[r2SCANh] HfVO4 [P2/c] (remark: the magnetic order is undecided): net moment = 0.00 μB per formula unit
[B3LYP] CoZnTe2 [P-4m2]: net magnetic moment = 0.00 μB/formula unit
[r²SCAN] SrCuAl3 [I4mm]: net moment per formula unit = 0.00 μB
[r2SCAN+U+rVV10] Ni₇O₂₄P₆Tl₄ [Cm, #8]: magnetic moment per formula unit = 0.00 μB
[r²SCAN] La2RuAlO6 [I4/m] (remark: another spin order may be lower): total magnetic moment per formula unit = 1.00 μB
[LDA] CoCu₂PbSe₄ [I4̄2m, #121] (remark: another spin order may be lower): total spin moment = 2.34 μB/formula unit
[r2SCAN+rVV10] Cs₂S₃TeZn₃ [C2, #5]: magnetic moment = 0.00 μB per formula unit
[HISS] Ag₂Au₂CuNi₄ [C2/m, #12] (remark: another spin order may be lower): magnetic moment = 3.90 μB/formula unit
[r²SCAN] Ca₂Ge₂Mn [I4₁/amd, #141]: magnetic moment = 0.06 μB per formula unit
[r²SCAN] C₂MgSc₄Te [P6̄m2, #187]: net magnetic moment per formula unit = 0.00 μB
[r2SCAN+U+rVV10] LiMnO₂ [P2₁, #4]: total magnetic moment = 0.00 μB per formula unit
[r²SCAN] Cl₃CrFTl₂ [Immm, #71] (remark: another spin order may be lower): net magnetic moment per formula unit = 4.00 μB